compound & symmetry & case & theory & remark & result \\
\hline
Si2CN4 & Aea2, no. 41 & phosphorus-on-nitrogen substitution, 8b lattice site, (x, y, z) = (0.03, 0.09, 0.06), host decomposition phases as chemical reservoirs & r²SCAN with HSE06 band edges & further charges may be stable & formation energy at the VBM for charge state +2 1.68 eV; formation energy at the VBM for charge state +1 2.54 eV; formation energy at the VBM for charge state 0 3.72 eV \\
La3SbS6 & Cmc21 & Sb on S's site, site 8b at 0.16 0.24 0.78, in the growth that favours it most & r²SCAN+rVV10 with HSE06 band edges & further charges may be stable & formation energy at the VBM for charge state 0 1.92 eV; formation energy at the VBM for charge state -1 2.92 eV \\
zincblende BeSe & F-43m, no. 216 & copper-on-beryllium substitution, in the growth environment that most promotes this defect & r²SCAN with HSE06 band edges & further charges may be stable & formation energy at the VBM for charge state 0 0.28 eV; formation energy at the VBM for charge state -1 1.93 eV \\
W3Sc2O12 & Pbcn, no. 60 & zirconium-on-scandium substitution, in the growth environment that most promotes this defect & r²SCAN with HSE06 band edges & further charges may be stable & formation energy at the VBM for charge state +1 -3.30 eV; formation energy at the VBM for charge state 0 1.61 eV; formation energy at the VBM for charge state -2 13.63 eV \\
α-AlCaF5 & - & hydrogen interstitial, in the growth environment that most promotes this defect & r²SCAN with HSE06 band edges & - & formation energy at the VBM for charge state +1 -3.26 eV; formation energy at the VBM for charge state 0 3.40 eV; formation energy at the VBM for charge state -1 9.61 eV \\
alpha-TeO2 & P4_12_12, no. 92 & copper interstitial, in the growth environment that most promotes this defect & r²SCAN with HSE06 band edges & - & formation energy at the VBM for charge state +3 -2.40 eV; formation energy at the VBM for charge state +2 -2.17 eV; formation energy at the VBM for charge state +1 -0.69 eV; formation energy at the VBM for charge state 0 2.55 eV; formation energy at the VBM for charge state -1 5.06 eV \\
MgCaP2O7 & P-1, no. 2 & aluminum-on-magnesium substitution, in the growth environment that most promotes this defect & r²SCAN with HSE06 band edges & further charges may be stable & formation energy at the VBM for charge state +1 -2.76 eV; formation energy at the VBM for charge state -1 9.99 eV \\
Ruddlesden–Popper Ti2Sr3O7 & - & strontium interstitial, in the growth environment that most promotes this defect & r²SCAN with HSE06 band edges & further charges may be stable & formation energy at the VBM for charge state +2 -3.04 eV; formation energy at the VBM for charge state +1 0.39 eV; formation energy at the VBM for charge state 0 3.83 eV \\
KTaS5 & P21/c & interstitial H, in the growth that favours it most & r²SCAN with HSE06 band edges & - & formation energy at the VBM for charge state +1 0.19 eV; formation energy at the VBM for charge state 0 1.42 eV; formation energy at the VBM for charge state -1 2.38 eV \\
cubic Y2O3 & Ia-3 & interstitial Na, in the growth that favours it most & r²SCAN with HSE06 band edges & - & formation energy at the VBM for charge state +1 -2.31 eV \\
AlPS4 & P-42c, no. 112 & beryllium-on-aluminum substitution, in the growth environment that most promotes this defect & r²SCAN+rVV10 with HSE06 band edges & further charges may be stable & formation energy at the VBM for charge state 0 1.02 eV; formation energy at the VBM for charge state -1 2.15 eV \\
Na2Se3 & Pnma, no. 62 & nitrogen-on-selenium substitution, Wyckoff position 4c at (0.38, 0.25, 0.2), growth conditions giving the defect its lowest formation energy & r²SCAN with HSE06 band edges & further charges may be stable & formation energy at the VBM for charge state 0 3.47 eV; formation energy at the VBM for charge state -1 4.50 eV \\
BiCuO2 & P21/m & Cu on Bi's site, in the growth that favours it most & r²SCAN+rVV10 with HSE06 band edges & further charges may be stable & formation energy at the VBM for charge state -1 1.98 eV; formation energy at the VBM for charge state -2 3.71 eV \\
MgCa3O4 & Cmmm, no. 65 & calcium vacancy defect, 2a site at x = 0, y = 0, z = 0, growth conditions giving the lowest defect formation energy & r²SCAN with HSE06 band edges & further charges may be stable & formation energy at the VBM for charge state +2 2.12 eV; formation energy at the VBM for charge state +1 2.58 eV; formation energy at the VBM for charge state 0 3.38 eV; formation energy at the VBM for charge state -1 3.40 eV; formation energy at the VBM for charge state -2 4.57 eV \\
CsN2H5 & Pnma, no. 62 & nitrogen vacancy defect, 4c site (0.49, 0.25, 0.74), in equilibrium with the host's decomposition products & r²SCAN with HSE06 band edges & further charges may be stable & formation energy at the VBM for charge state +1 -1.86 eV; formation energy at the VBM for charge state 0 1.95 eV \\
CaC2 & I4/mmm, no. 139 & nitrogen-on-carbon substitution, in the growth environment that most promotes this defect & r²SCAN with HSE06 band edges & - & formation energy at the VBM for charge state +1 -2.52 eV; formation energy at the VBM for charge state 0 0.02 eV \\